When C20H22N2NiO10S2 (P-1) is calculated with r²SCAN+rVV10, the single-crystal elastic constant C24 is 1.9 GPa, the single-crystal elastic constant C25 is -1.5 GPa, the single-crystal elastic constant C26 is -7.9 GPa, the single-crystal elastic constant C34 is 15.0 GPa, the single-crystal elastic constant C35 is -7.6 GPa and the single-crystal elastic constant C36 is -14.8 GPa.
When α-manganese monosulfide (Fm-3m) is calculated with hybrid DFT (HSE06), the maximum atomic magnetic moment μ$_{max}$ is 4.43 μB, the volume magnetization μ$_{0M}$ is 0.00 T and the energy gain of the FM state over the most stable alternative spin configuration is -74 meV per magnetic atom. In the lab, MnS (Fm-3m) shows an ordered moment of 5 μB (α, for Mn, 4.2 K).
We ran DFT (r2SCAN) on GaAl2N2P (Cm) and found that its formation energy from the elements is -0.90 eV per atom.
When ZnRhF6 (R-3) is calculated with DFT (r2SCAN), the nearest-neighbour bond length d(Rh–F) is 1.92 Å and the nearest-neighbour bond length d(Zn–F) is 2.02 Å.
We ran OFR2 on TaIr$_{2}$Cu (I4/mmm) and found that its formation energy from the elements is -0.46 eV per atom.
When ScNi$_{2}$Zn$_{3}$ (P6/mmm) is calculated with DFT (r2SCAN), the incompressibility is 129 GPa.
When Sc$_{5}$Zr$_{5}$Sn$_{6}$ (Amm2) is calculated with DFT (r2SCAN), the N_3d(E$_{F}$) of Sc in states/(eV·Sc atom) is 0.72, the N_4d(E$_{F}$) of Zr in states/(eV·Zr atom) is 0.60, the N_5s(E$_{F}$) of Sn in states/(eV·Sn atom) is 0.003 and the N_5p(E$_{F}$) of Sn in states/(eV·Sn atom) is 0.053.
We ran r²SCAN+rVV10 on Y$_{4}$Bi$_{2}$AsTe (P2/m) and found that its electric field gradient V$_{zz}$ at As is -1.49 ×10²¹ V/m², its As quadrupolar asymmetry parameter η$_{Q}$ is 0.18, its As NQCC (absolute value) is 11.2 MHz, its position of the highest-frequency peak in the arsenic NQR spectrum is 5.63 MHz, its electric field gradient V$_{zz}$ at Te is -3.73 ×10²¹ V/m² and its Te quadrupolar asymmetry parameter η$_{Q}$ is 0.08.